Computed values

r2SCAN gives In4N2PAs in Pmm2 a maximum first-shell bond length around nitrogen of 2.249 Å.
r2SCAN gives In2B2NAs3 in Amm2 (at 9 GPa) a maximum first-shell bond length around nitrogen of 1.496 Å and a volume change of -12.44 %.